When Ni3Pt (Pm-3m) is measured, the saturation moment per atom is 0.38 μB (Cu3Au type (L1_2), ordered, annealed, ordered; extrapolated to 0 K). At the LDA level, L12 Ni3Pt shows a magnetic moment of 0.46 μB per atom. At the r2SCAN level, MnPd3Zn (Cmcm, #63) shows a magnetic moment of 0.00 μB per atom. According to r2SCAN+U, Mn2GaCrO6 (P1, #1) has a magnetic moment of 0.00 μB per atom. At the r2SCAN level, Hf3TiFe8 (R3m) shows a magnetic moment of 1.21 μB per atom. According to r2SCAN, Ti4NbN4 (I4/m, #87) has a magnetic moment of 0.00 μB per atom. At the r2SCAN level, W6Ni7 (R-3m, #166) (remark: the magnetic order is undecided) shows a magnetic moment of 0.23 μB per atom. At the r2SCAN+U+rVV10 level, cobalt dioxide (Pnnm, #58) shows a magnetic moment of 0.33 μB per atom. According to rev-vdW-DF2, BiInTe (Pnma, #62) has a magnetic moment of 0.00 μB per atom. According to r2SCAN+rVV10, Bi2O2SeCl (P4/nmm, #129) has a magnetic moment of 0.00 μB per atom. At the r2SCAN+rVV10 level, TaNbVWTe8 (Cm, #8) (ε_biax = +4.5% in the (100) plane) shows a magnetic moment of 0.19 μB per atom. According to r2SCAN, Hf2SnF11 (Ibam, #72) has a magnetic moment of 0.00 μB per atom. At the WC level, ErFe2Si2 (I4/mmm) (+1% biaxial strain in the (001) plane) shows a magnetic moment of 0.62 μB per atom. According to r2SCAN+U, Fe2MoO6 (Cmc2_1, #36) has a magnetic moment of 0.00 μB per atom. At the r2SCAN level, Na3LiGa3Ge3O12(OH) (R3c, #161) shows a magnetic moment of 0.00 μB per atom. According to r2SCAN+rVV10, Li12HgCd5S12 (Cmm2, #35) has a magnetic moment of 0.00 μB per atom. According to r2SCAN, Fe5In3Si2 (Cmcm, #63) has a magnetic moment of 0.00 μB per atom. According to r2SCAN, L12 Fe3Ga has a magnetic moment of 1.82 μB per atom. At the HSE06+D3 level, tin ditelluride (P-3m1, #164) shows a magnetic moment of 0.00 μB per atom. At the r2SCAN level, Ti3FeAs2 (P-4m2) shows a magnetic moment of 0.00 μB per atom. Experiment gives SrFe12O19 (P63/mmc) a saturation moment per atom of 0.616 μB (M-type, magnetoplumbite, single crystal, 0 K). According to r2SCAN+U, M-type hexaferrite strontium ferrite has a magnetic moment of 0.62 μB per atom. According to PBEsol, ordered Mn2FeGe0.5Si0.5 (P-4m2, #115) (-3.6% (001) biaxial strain, out-of-plane dimension fixed) has a magnetic moment of 0.51 μB per atom. At the r2SCAN level, Tl2Mn3Te6 (C2/m, #12) shows a magnetic moment of 1.02 μB per atom. At the HSE06 level, perovskite SrBiO3 shows a magnetic moment of 0.00 μB per atom. According to r2SCAN+U, AlWO4 (P2_1/c, #14) has a magnetic moment of 0.00 μB per atom. At the PBEsol level, CaCu6Ge2 (P4/mmm) shows a magnetic moment of 0.00 μB per atom. According to r2SCAN+U, Bi4MnFe3O12 (P1, #1) has a magnetic moment of 0.05 μB per atom. According to r2SCAN+U, PbBeCrF6 (P1, #1) has a magnetic moment of 0.00 μB per atom. At the r2SCAN level, CaVZnF6 (P312, #149) (ε_biax = +3.6% in the (0001) plane) shows a magnetic moment of 0.33 μB per atom. At the HISS level, CaMn2P2 (P-3m1, #164) (+1.5% [0001] uniaxial strain) shows a magnetic moment of 2.00 μB per atom. According to r2SCAN, CaZn2O3 (Cmc2_1, #36) has a magnetic moment of 0.00 μB per atom. At the r2SCAN level, Na3PbCe2S6 (C2/m, #12) shows a magnetic moment of 0.08 μB per atom. At the MS2 level, C15 NbCr2 (Fd-3m, #227) shows a magnetic moment of 0.00 μB per atom.